DFT results

Q: What does PBEsol give for Pd7Zn [Fm-3m, #225]?
A: The electronic density of states near the Fermi level (within about 0.2 eV) is 1.505 states/eV per atom, the Hill shear modulus is 59.91 GPa, the VRH Young's modulus is 163.1 GPa, the stiffness matrix element C11 is 244.6 GPa, the stiffness matrix element C12 is 170.4 GPa and the stiffness matrix element C44 is 82.58 GPa.

Task: estimate the r²SCAN result for BaTh(PO4)2 [C2/c, #15] (300 K).
Answer: percentage ratio of third-order to harmonic forces under classical thermal sampling 13, percentage contribution of four-phonon processes to the scattering of heat-carrying phonons 12 and percentage contribution of tunneling to thermal conductivity 20

Q: What does r2SCAN+rVV10 give for FeF2(110) (P42/mnm)/C(111) (Fd-3m)?
A: The minimum interfacial distance is 1.43 Å.

Q: What does r2SCAN+rVV10 give for Pmn21 Cu3AsS4(010) on P63mc ZnS(10-10) [4H polytype]?
A: The W_sep is 0.60 J/m^2, the minimum interfacial distance is 2.29 Å and the interfacial dipole is -0.24 eV.

Task: estimate the r2SCAN+rVV10 result for TlCu2Br8 [P-1, #2].
Answer: EFG Vzz (Tl) 4.54 ×10²¹ V/m² and ηQ(Tl) 0.56

Q: What does HSE06 give for Pd3Bi2As2 [P21/c, #14]?
A: The calculated VBM–CBM gap is 0.00 eV.

Q: What does r2SCAN+rVV10 shifted to the HSE06 gap give for Ca2MgBi2 [Cmc21, #36]?
A: The long-wavelength refractive index is 3.36, the optical permittivity ε_opt is 11.3, the index of refraction at 589 nm is 4.40, the optical anisotropy Δn in the long-wavelength limit is 0.089, the optical anisotropy Δn (589 nm) is 0.495 and the absorption threshold for vertical transitions at α = 1 μm⁻¹ is 1.31 eV.

Task: estimate the r²SCAN result for MgCd2Zn2O5 [F222, #22].
Answer: median energy of optical excitations 6.292 eV